According to r2SCAN+D3(BJ)-ATM, Ca<sub>2</sub>Ti<sub>2</sub>SnO<sub>8</sub> [C2/m, no. 12] (-3% strain applied along the [001] axis) has a computed minimum direct energy gap of 3.571 eV. At the LDA level, the CaMgCu<sub>2</sub>P<sub>2</sub>(11-20) surface [P-3m1, no. 164] (d<sub>slab</sub> = 3.9 Å) shows a computed minimum direct energy gap of 0.335 eV.